r2SCAN meta-GGA predicts that a (11-20) slab of rhombohedral Mg2LaZn2Sn2 (#166) (9.4 Å film) has a nearest-neighbor distance averaged over all atoms of 2.827 angstrom, a vertical distance between the film's topmost and bottommost nuclei of 7.597 angstrom and a closest atom–atom distance of 2.635 angstrom.

r2SCAN meta-GGA gives a (110) slab of monoclinic SrReO3 (#12) (15.6 Å film) a nearest-neighbor distance averaged over all atoms of 1.998 angstrom, a vertical distance between the film's topmost and bottommost nuclei of 14.45 angstrom and a closest atom–atom distance of 1.787 angstrom.

r2SCAN meta-GGA predicts that trigonal In5AlAs3Bi3 (#156) (on the lattice of In5AlAs3Sb3) has a nearest-neighbor distance averaged over all atoms of 2.636 angstrom and an average nearest-neighbor distance at the 4-coordinate Bi site of 2.798 angstrom.

r2SCAN meta-GGA predicts that the (110) surface of Y2CoZn (Fm-3m) (4.8 Å film) has a nearest-neighbor distance averaged over all atoms of 2.553 angstrom, a vertical distance between the film's topmost and bottommost nuclei of 2.689 angstrom and a closest atom–atom distance of 2.476 angstrom.